First-principles data

| Formula | Symmetry | Method | B_RPA [GPa] |
|---|---|---|---|
| lithium hydroxide chloride | Pnma | the RPA on the bulk modulus (on r2SCAN's orbitals) | 26 |